Crystal; Symmetry; Method; Remark; Result
C15H11I2MnN3; C2/c; r2SCAN+rVV10; -; net moment 0.00 μB/formula unit
KMoOsO₆; P-31c, trigonal; hybrid DFT (HSE06); "doubtful; another spin order may be lower"; total spin moment per formula unit 2.99 μB